Computed values

GGA-PBEsol gives T′-lanthanum cuprate a cell volume (Z = 2) of 196.0 Å³. GGA-PBEsol gives orthorhombic LaY$_2$TaO$_7$ (lanthanum yttrium tantalum oxide) (Cmcm) a unit cell volume of 590.7 Å³, a number of atoms in the cell of 44 and a volume per atom of 13.42 Å³. PET-MAD-S 1.6 (machine-learned potential) gives orthorhombic MgHgCu intermetallic (Imma) a unit cell volume (Z = 4) of 212.9 Å³. r²SCAN predicts that Sc7O6N2 (Fm-3m) has a cell volume V of 694.8 Å³ and a number of formula units Z of 4. GGA-PBE predicts that trigonal CeIrPtB (cerium iridium platinum boride) (P3$_2$12) has a unit cell volume (12 atoms) of 201.4 Å³ and a volume per atom of 16.78 Å³. GGA-PBEsol gives tetragonal Gd$_2$CoAl$_4$Pb$_2$ intermetallic (I4/mmm) a volume of the conventional unit cell (Z = 2) of 374.4 Å³ and a volume per atom of 20.80 Å³. r²SCAN gives monoclinic LiRaBS$_3$ (P2$_1$/c) a unit cell volume (Z = 4) of 545.0 Å³. r²SCAN predicts that tetragonal manganese aluminum germanide (I4mm) has a volume of the conventional unit cell of 76.63 Å³, a number of atoms in the cell of 6 and a volume per atom of 12.77 Å³. r²SCAN gives cubic antiperovskite Na$_3$OI a unit cell volume of 101.3 Å³ and a number of atoms in the cell of 5. r²SCAN predicts that monoclinic Ti$_2$CoSb (titanium cobalt antimonide) (P2$_1$/m) has a cell volume (Z = 2) of 135.7 Å³ and a volume per atom of 16.96 Å³. GGA-PBEsol predicts that orthorhombic Ga$_2$Al$_3$P$_2$As$_3$ (Imm2) has a cell volume V of 435.8 Å³ and a number of atoms in the cell of 20. r²SCAN predicts that cubic VFeRhZn intermetallic (F-43m) has a volume of the unit cell of 204.6 Å³ and a number of atoms in the cell of 16. GGA-PBEsol predicts that Ba2PtNiO6 (Fm-3m) has a unit cell volume (40 atoms) of 509.3 Å³. HSE06 predicts that monoclinic Ag$_2$HgGaF$_6$ (silver mercury gallium fluoride) (C2/m) (remark: doubtful: it relaxed to a cell whose proportions differ from the given one's by over 8%) has a volume of the conventional unit cell of 290.5 Å³, a number of atoms in the cell of 20 and a volume per atom of 14.52 Å³. r²SCAN predicts that monoclinic BaSbAuTe$_3$ (P2$_1$/m) has a unit cell volume of 405.4 Å³ and a number of formula units Z of 2. r²SCAN predicts that ZrTa2O7 (Cm) has a cell volume (60 atoms) of 850.2 Å³ and a volume per atom of 14.17 Å³.